When CoNbP (Pnma) is calculated with r2SCAN+SOC, the Co orbital moment for magnetization along the c axis is 0.028 Bohr magnetons. We ran r2SCAN+SOC on TiZr2ScO (P4/mmm) and found that its Ti orbital moment for magnetization along the c axis is -0.012 Bohr magnetons. When LaMnGa6 (P4/mmm) is calculated with r2SCAN+SOC, the La orbital moment for magnetization along the c axis is -0.002 Bohr magnetons. We ran r2SCAN+SOC on GeVSe3 (P21/m) and found that its μ_orb of V (spins ∥ b) is -0.029 Bohr magnetons. When LiTiCoH6 (F-43m) is calculated with r2SCAN+SOC, the orbital moment of Ti for a-axis magnetisation is -0.010 Bohr magnetons and the orbital moment of Co for a-axis magnetisation is 0.016 Bohr magnetons. When CrPbCsCl6 (P312) is calculated with r2SCAN+SOC, the orbital moment per Cr atom for M ∥ [0.09 0 1] is -0.022 Bohr magnetons and the orbital magnetic moment of chromium with spins along [120] is -0.022 Bohr magnetons. We ran r2SCAN+SOC on MnY2KO5 (Immm) and found that its μ_orb of Mn (spins ∥ b) is -0.019 Bohr magnetons. We ran r2SCAN+SOC on RhCo3Mn4 (I4/mmm) and found that its Rh orbital moment for magnetization along the c axis is -0.022 Bohr magnetons and its orbital moment of Rh for a-axis magnetisation is -0.022 Bohr magnetons. When Zn6AgCo (P-6m2) is calculated with r2SCAN+SOC, the Co orbital moment for magnetization along the c axis is 0.114 Bohr magnetons and the orbital moment of Co for a-axis magnetisation is 0.090 Bohr magnetons. When Fe3Ni2 (Immm) is calculated with r2SCAN+SOC, the orbital moment of Ni for a-axis magnetisation is 0.045 Bohr magnetons and the μ_orb of Ni (spins ∥ b) is 0.052 Bohr magnetons. When PtIr2Cr (P4/mmm) is calculated with r2SCAN+SOC, the Cr orbital moment for magnetization along the c axis is 0.058 Bohr magnetons, the Pt orbital moment for magnetization along the c axis is 0.055 Bohr magnetons and the orbital moment of Cr for a-axis magnetisation is 0.079 Bohr magnetons. When La3Ga2CrO9 (P-3m1) is calculated with r2SCAN+SOC, the orbital moment of Cr for a-axis magnetisation is -0.023 Bohr magnetons. We ran r2SCAN+SOC on Pd2MnV (P4/mmm) and found that its V orbital moment for magnetization along the c axis is -0.019 Bohr magnetons and its orbital moment of V for a-axis magnetisation is -0.014 Bohr magnetons. We ran r2SCAN+SOC on TiMn6Al5 (Immm) and found that its μ_orb of Ti (spins ∥ b) is -0.013 Bohr magnetons. We ran r2SCAN+SOC on HfCr2CaO6 (R3) and found that its Hf orbital moment for magnetization along the c axis is -0.003 Bohr magnetons and its orbital moment of Hf for a-axis magnetisation is -0.001 Bohr magnetons. When Mg2Co5NiB2 (P4/mbm) is calculated with r2SCAN+SOC, the Ni orbital moment for magnetization along the c axis is 0.094 Bohr magnetons and the orbital moment of Ni for a-axis magnetisation is 0.067 Bohr magnetons.